First-principles data

| compound | symmetry | functional | spin magnetization [T] |
|---|---|---|---|
| Ga₃Co₄Ge | P4/mmm, #123 | r2SCAN with spin–orbit coupling | 0.20 |